Calculated properties

* orthorhombic ZrZnGaAl [Pmmm, #47]: r2SCAN meta-GGA E_hull 0.0 meV/atom, cohesion energy 3.92 eV atom⁻¹, density of states at the Fermi level 0.22 per eV per atom, bare electronic specific heat coefficient γ 2.08 mJ/(mol K²), calculated density 6.35 g cm⁻³
* hexagonal VSe2 [P63/mmc, #194]: r2SCAN+rVV10 E_hull 10 meV/atom, cohesion energy 4.29 eV atom⁻¹, density of states at the Fermi level 0.22 per eV per atom, bare electronic specific heat coefficient γ 1.59 mJ/(mol K²), calculated density 5.64 g cm⁻³
* tetragonal Ti5MnSb2 [I4/mcm, #140]: r2SCAN meta-GGA E_hull 4 meV/atom, cohesion energy 4.41 eV atom⁻¹, density of states at the Fermi level 0.93 per eV per atom, bare electronic specific heat coefficient γ 17.44 mJ/(mol K²), calculated density 6.31 g cm⁻³, energy of formation including the spin-orbit interaction -0.444 eV atom⁻¹
* monoclinic Mo2As3 [C2/m, #12]: r2SCAN meta-GGA E_hull 0.0 meV/atom, cohesion energy 4.27 eV atom⁻¹, density of states at the Fermi level 0.36 per eV per atom, bare electronic specific heat coefficient γ 4.20 mJ/(mol K²), calculated density 7.93 g cm⁻³
* tetragonal TiNbMoRh [P4mm, #99]: r2SCAN meta-GGA E_hull 53 meV/atom, cohesion energy 5.98 eV atom⁻¹, density of states at the Fermi level 0.39 per eV per atom, bare electronic specific heat coefficient γ 3.68 mJ/(mol K²), calculated density 8.94 g cm⁻³
* rhombohedral BaAu4In2Bi [R-3m, #166]: r2SCAN meta-GGA E_hull 126 meV/atom, cohesion energy 3.22 eV atom⁻¹, density of states at the Fermi level 0.36 per eV per atom, bare electronic specific heat coefficient γ 6.88 mJ/(mol K²), calculated density 11.14 g cm⁻³, energy of formation including the spin-orbit interaction -0.354 eV atom⁻¹
* tetragonal Sc3RhIr2 [P4/mmm, #123]: r2SCAN meta-GGA E_hull 7 meV/atom, cohesion energy 6.40 eV atom⁻¹, density of states at the Fermi level 0.22 per eV per atom, bare electronic specific heat coefficient γ 3.18 mJ/(mol K²), calculated density 10.4 g cm⁻³, energy of formation including the spin-orbit interaction -1.094 eV atom⁻¹
* orthorhombic AcMg2Ag [Cmcm, #63]: r2SCAN meta-GGA E_hull 0.0 meV/atom, cohesion energy 2.68 eV atom⁻¹, density of states at the Fermi level 0.56 per eV per atom, bare electronic specific heat coefficient γ 5.28 mJ/(mol K²), calculated density 5.89 g cm⁻³, energy of formation including the spin-orbit interaction -0.230 eV atom⁻¹
* tetragonal FeCo5Ga2 [I4/mmm, #139]: r2SCAN meta-GGA E_hull 40 meV/atom, cohesion energy 4.38 eV atom⁻¹, density of states at the Fermi level 0.37 per eV per atom, bare electronic specific heat coefficient γ 7.04 mJ/(mol K²), calculated density 8.78 g cm⁻³
* FrCoAmS3 [Cmcm]: r2SCAN+rVV10 E_hull 0.0 meV/atom, density of states at the Fermi level 0.40 per eV per atom, bare electronic specific heat coefficient γ 5.64 mJ/(mol K²), calculated density 6.29 g cm⁻³, energy of formation including the spin-orbit interaction -1.441 eV atom⁻¹
* hexagonal Y2Ru3Ir [P63/mmc, #194]: r2SCAN meta-GGA E_hull 0.0 meV/atom, cohesion energy 6.19 eV atom⁻¹, density of states at the Fermi level 0.80 per eV per atom, bare electronic specific heat coefficient γ 11.34 mJ/(mol K²), calculated density 10.56 g cm⁻³, energy of formation including the spin-orbit interaction -0.482 eV atom⁻¹
* tetragonal BaPtGaSn2 [I4mm, #107]: r2SCAN meta-GGA E_hull 0.0 meV/atom, cohesion energy 4.16 eV atom⁻¹, density of states at the Fermi level 0.30 per eV per atom, bare electronic specific heat coefficient γ 3.60 mJ/(mol K²), calculated density 8.42 g cm⁻³, energy of formation including the spin-orbit interaction -0.735 eV atom⁻¹
* orthorhombic Sc3Au9Zn2 [Immm, #71]: r2SCAN meta-GGA E_hull 111 meV/atom, cohesion energy 3.80 eV atom⁻¹, density of states at the Fermi level 0.46 per eV per atom, bare electronic specific heat coefficient γ 15.3 mJ/(mol K²), calculated density 13.18 g cm⁻³, energy of formation including the spin-orbit interaction -0.544 eV atom⁻¹
* hexagonal Ti4GeC2Sb [P-6m2, #187]: r2SCAN meta-GGA E_hull 44 meV/atom, cohesion energy 5.86 eV atom⁻¹, density of states at the Fermi level 0.50 per eV per atom, bare electronic specific heat coefficient γ 9.44 mJ/(mol K²), calculated density 6.03 g cm⁻³, energy of formation including the spin-orbit interaction -0.811 eV atom⁻¹
* monoclinic FeCo6Si3 [P21/m, #11]: r2SCAN meta-GGA E_hull 75 meV/atom, cohesion energy 4.99 eV atom⁻¹, density of states at the Fermi level 0.22 per eV per atom, bare electronic specific heat coefficient γ 5.3 mJ/(mol K²), calculated density 7.67 g cm⁻³
* tetragonal Nb2FePt [P4/mmm, #123]: r2SCAN meta-GGA E_hull 146 meV/atom, cohesion energy 6.06 eV atom⁻¹, density of states at the Fermi level 0.66 per eV per atom, bare electronic specific heat coefficient γ 6.20 mJ/(mol K²), calculated density 11.74 g cm⁻³, energy of formation including the spin-orbit interaction -0.253 eV atom⁻¹